First-principles data

Calculations on monoclinic CsSb$_{2}$F$_{7}$ (C2/c, No. 15) with r²SCAN yield a zz component of the Cs electric-field-gradient tensor in its principal axis system of 3.84 ×10²¹ V/m², an EFG asymmetry parameter η at the Cs site of 0.25, a Cs quadrupolar coupling magnitude of 0.319 MHz, a highest pure quadrupole resonance frequency of cesium of 0.068 MHz, a zz component of the Sb electric-field-gradient tensor in its principal axis system of -35.6 ×10²¹ V/m² and an EFG asymmetry parameter η at the Sb site of 0.07.

With r2SCAN+rVV10, we obtain for tetragonal Cs$_{2}$CuHgBr$_{6}$ (I4/mmm, No. 139) a splitting between the top valence band and the next same-spin band of 0.33 eV.

With r²SCAN, we obtain for monoclinic La$_{2}$ScGaO$_{6}$ (P2$_{1}$/c, No. 14) (temperature: 300 K) a frequency ω at which the normalized cumulative κ$_{L}$ of 100 nm grains reaches 50% of 69 cm-1 and a frequency ω at which the normalized cumulative κ$_{L}$ of 100 nm grains reaches 90% of 263 cm-1.

With r2SCAN and HSE06, we obtain for monoclinic ZnMnAl$_{4}$Se$_{8}$ (C2, No. 5) a largest longitudinal piezoelectric stress constant of 0.11 C m⁻², a maximum longitudinal piezoelectric coefficient d$_{33}$* of 1.7 pC/N, a maximum shear piezoelectric response d$_{shear}$ of 3.8 pC/N, a magnitude of the hydrostatic piezoelectric strain constant of 0.0 pC/N, a largest longitudinal piezoelectric voltage constant of 23.3 mV m/N and a maximum thickness-mode electromechanical coupling coefficient k_t² of 0.2 %.

Calculations on monoclinic In$_{3}$GaN$_{4}$ (Cm, No. 8) with r²SCAN yield a calculated energy band gap of 0.3 eV.

With r²SCAN, we obtain for Ni4AuAl3 (P4/mmm) a volume of 12 Å³/atom.

Calculations on trigonal CeP$_{2}$O$_{6}$F$_{2}$ (P-3m1, No. 164) with r2SCAN+rVV10 yield an area-normalized exfoliation energy of 17.3 meV/Å^2, a per-atom exfoliation energy of 45 meV atom⁻¹, a monolayer IP of 8.31 eV, a monolayer EA of 6.61 eV and an out-of-plane distance between a layer's outermost nuclei of 6.42 Å.

With r2SCAN+rVV10 with HSE06 band edges, we obtain for a cubic GaAs(110)/orthorhombic Sr$_{2}$Ta$_{2}$O$_{7}$(010) junction, coincidence cell 2 a VBO (GaAs relative to Sr$_{2}$Ta$_{2}$O$_{7}$) of 2.11 eV and a CBO (GaAs relative to Sr$_{2}$Ta$_{2}$O$_{7}$) of -0.939 eV.

With WC, we obtain for cubic LiScPtSi (F-43m, No. 216) ((001) biaxial strain, ε = -2%) a volume of 14 Å³/atom.

With r²SCAN, we obtain for monoclinic Mo$_{8}$P$_{5}$ (Pm, No. 6) an elastic modulus c$_{46}$ of 1.2 GPa.

Calculations on tetragonal BaSrLa$_{2}$ (P4mm, No. 99) with r²SCAN yield a site-projected magnetic moment of Ba of 0.22 μB and a site-projected magnetic moment of Sr of 0.07 μB.

With PET-OMat-S (machine-learned potential), we obtain for TiPd (P4/nmm) (remark: without LO-TO splitting) a top zone-centre optical mode of 242 cm-1.

With r²SCAN, we obtain for monoclinic Sc$_{4}$CoGa (C2/c, No. 15) a gallium 4p occupation number per atom of 2.9 and an occupied Ga 4p band center relative to the Fermi level of -1.76 eV.

Calculations on orthorhombic Yb$_{2}$BeSi$_{3}$ (Fmmm, No. 69) with r²SCAN yield a zz component of the Be electric-field-gradient tensor in its principal axis system of 0.19 ×10²¹ V/m², an EFG asymmetry parameter η at the Be site of 0.12, a Be quadrupolar coupling magnitude of 0.244 MHz and a highest pure quadrupole resonance frequency of beryllium of 0.122 MHz.

With r²SCAN, we obtain for Cs2RbScF6 (Fm-3m) a convex hull distance ΔE$_{hull}$ of 0.0 meV atom⁻¹, an atomization energy per atom of 4.71 eV per atom and a ρ of 4.12 g/cm³.

Calculations on monoclinic IrSiO$_{4}$ (P2$_{1}$, No. 4) with r²SCAN yield a heat of formation of -1.9 eV per atom.